Calculated properties

formula  symmetry  case  functional  remark  result
BaCaCrF7  No. 13  -  r2SCAN+U  -  rms displacement at 298 K (Ba, a) 0.101 Å; rms displacement at 298 K (Ba, b) 0.104 Å; rms displacement at 298 K (Ba, c) 0.090 Å; rms displacement at 298 K (Ca, a) 0.085 Å; rms displacement at 298 K (Ca, b) 0.087 Å; rms displacement at 298 K (Ca, c) 0.089 Å
Ba3Al2(HPO3)6  No. 148  -  r2SCAN meta-GGA  -  mean Bader charge (Ba) 1.70 e; mean Bader charge (Al) 2.63 e; mean Bader charge (H) -0.60 e; mean Bader charge (P) 3.68 e; mean Bader charge (O) -1.60 e
Zr2Te3  C2/m  -  r2SCAN+rVV10  -  states at Fermi level with spin-orbit coupling 0.49 per eV per atom
SrY3Zn2  No. 123  -  PET-OMAD-S (machine-learned potential)  -  shear modulus (Hill average) 22.06 GPa; Young's modulus (Hill average) 55.06 GPa; elastic constant C11 66.10 GPa; elastic constant C12 20.75 GPa; elastic constant C13 25.95 GPa; elastic constant C33 51.37 GPa
Mg14CrVO16  No. 47  -  r2SCAN+U  -  nearest neighbours (Mg–O) 2.04 Å; nearest neighbours (V–O) 2.08 Å; nearest neighbours (Cr–O) 2.09 Å
Y3Cu2Al9  Immm  (100) surface  r2SCAN meta-GGA  -  work function 4.00 eV
Cs2HfO3(100) surface  No. 63  -  r2SCAN+rVV10  -  surface energy 0.46 J/m²
NaLiGe4O9  No. 29  -  r2SCAN meta-GGA  -  hole mass (along b) 1.7 m_e; hole mass (along c) 3.3 m_e; hole mass (along a) 7.5 m_e
YZnAl2  No. 63  -  r2SCAN meta-GGA  -  resistivity times mean free path along worst axis 17.6 ×10⁻¹⁶ Ω m²
SrPdTeO6  P312  -  r2SCAN meta-GGA  -  energy above hull 0.0 meV/atom; cohesive energy 4.32 eV/atom; density 5.47 g/cm³; formation energy with spin-orbit coupling -1.517 eV/atom
PbMoF6  No. 148  -  CHGNet 0.3.0 (machine-learned potential)  -  lowest optical phonon at the zone centre (negative if imaginary) 78.50 cm⁻¹
Y3AgIn5  No. 189  -  r2SCAN meta-GGA  -  mean interband ε2 from 800 to 2500 nm 31
AgBiOTe  No. 129  -  DFT (PBEsol)  -  elastic constant C44 35.13 GPa; Poisson's ratio (Hill average) 0.301; longitudinal speed of sound in a polycrystal 3.623 km/s; transverse speed of sound in a polycrystal 1.934 km/s; elastic Debye temperature 234.9 K; density of states within about 0.2 eV of the Fermi level 0.062 states/eV per atom
In2GaAlO6  Cm  -  DFT (PBEsol)  -  bulk modulus 125 GPa
cubic YPtSb (110)/cubic C (111) stack  -  -  r2SCAN+rVV10 with HSE06 band edges  -  valence offset (film less substrate) 1.21 eV; conduction offset (film less substrate) -3.45 eV
Cs2KFeF6 double perovskite  -  -  r2SCAN+U shifted to the HSE06 gap  -  onset of direct absorption at 10 per μm 6.62 eV; direct absorption at 589 nm 0.00 per μm; efficiency of an ideal solar cell 0.5 μm thick by direct absorption 0.0 %
YCuAl2  Cmcm  -  DFT (PBEsol)  -  density of states within about 0.2 eV of the Fermi level 0.393 states/eV per atom; shear modulus (Hill average) 54.58 GPa; Young's modulus (Hill average) 136.7 GPa; Poisson's ratio (Hill average) 0.252; longitudinal speed of sound in a polycrystal 5.832 km/s; transverse speed of sound in a polycrystal 3.357 km/s
BiCd3O6  No. 148  -  r2SCAN meta-GGA  -  formation energy -1.02 eV per atom
B2 RhAl  Pm-3m  -1% biaxial strain in the (111) plane  optPBE-vdW  -  lowest optical phonon at the zone centre (negative if imaginary) 258.8 cm⁻¹
Zr4Ta4Al3Ga  Amm2  -  PET-OMAD-S (machine-learned potential)  -  formation energy -0.32 eV per atom
Rb2LiAlBi2  No. 72  -  r2SCAN shifted to the HSE06 gap + spin-orbit coupling  -  calculated onset above band gap 0.04 eV; onset of direct absorption at 10 per μm 1.68 eV; direct absorption at 589 nm 25 per μm; efficiency of an ideal solar cell 0.5 μm thick by direct absorption 16.4 %
Ca2ZrO4  Pbca  -  PBEsol, at the ground state's structure  -  estimated depth of Ce³⁺'s 5d level below the conduction band 0.19 eV
BaAg2SnSe4  I222  electrons  r2SCAN + spin-orbit coupling  The undoped crystal's own electrons and holes change the coefficient by 10 μV/K or more up to 10¹⁸ per cm³ at 600 K and up to 10¹⁹ at 900 K, and the second set's often at heavier doping and lower temperature too. Those values hang on the gap, and on giving electrons and holes the same relaxation time. r2SCAN usually makes a gap too narrow. HSE06 gives these bands a gap of 0.88 eV  Seebeck coefficient at 900 K (doping 1e+18 per cm³) -73 μV/K; Seebeck coefficient at 900 K (doping 1e+19 per cm³) -296 μV/K; Seebeck coefficient at 900 K (doping 1e+20 per cm³) -185 μV/K; Seebeck coefficient at 900 K (doping 1e+21 per cm³) -88 μV/K
SiS  Cmcm  -  DD-RSH-CAM  -  calculated excess of the least direct gap over the band gap by DD-RSH-CAM 0.08 eV
SnMoS2Se2  P3m1  -  revTPSS  -  density of states within about 0.4 eV of the Fermi level 0.381 states/eV per atom
amorphous Ta61Si34Hf5 oxide  -  -  r2SCAN with HSE06's shift  a learned potential made the glass  calculated Tauc gap 4.840 eV; refractive index at 633 nm 1.909
Li4BeCl6  No. 9  -  r2SCAN meta-GGA  -  energy above hull 12 meV/atom; cohesive energy 3.58 eV/atom; density 1.86 g/cm³
HgCdTe2  No. 31  p-type carriers  r2SCAN + spin-orbit coupling  The undoped crystal's own electrons and holes change the coefficient by 10 μV/K or more up to 10¹⁸ per cm³ at 300 K, up to 10¹⁹ at 600 K and up to 10²⁰ at 900 K, and the second set's often at heavier doping and lower temperature too. Those values, of which some even have their sign reversed, hang on the gap, and on giving electrons and holes the same relaxation time. r2SCAN usually makes a gap too narrow. HSE06 gives these bands a gap of 0.45 eV  Seebeck coefficient at 600 K (doping 1e+18 per cm³) -85 μV/K; Seebeck coefficient at 600 K (doping 1e+19 per cm³) 232 μV/K; Seebeck coefficient at 600 K (doping 1e+20 per cm³) 171 μV/K; Seebeck coefficient at 600 K (doping 1e+21 per cm³) 52 μV/K
Fm-3m Cs2TeCl6(111) on P63/mmc MoTe2(0001)  -  -  r2SCAN+rVV10 with HSE06 band edges  -  valence offset (film less substrate) -1.49 eV; conduction offset (film less substrate) 0.49 eV
stibioclaudetite (SbAsO3)  No. 14  -  r2SCAN and r2SCAN+rVV10  -  electronic permittivity 4.30; ionic permittivity 5.14; refractive index 2.07; birefringence 0.137; reflectance below the gap 0.122; electronic polarisability 9.92 Å³ per formula unit
TiCoPtGa  No. 216  -  r2SCAN meta-GGA  -  magnetisation 0.42 T; spin polarisation at Fermi level 92 %
C8H4KNO2  P21/c  -  r2SCAN+rVV10  -  gap slope with pressure -78.9 meV/GPa; calculated gap slope with log volume 1.19 eV; calculated least direct gap slope with log volume 1.19 eV; hydrostatic bulk modulus 15.0 GPa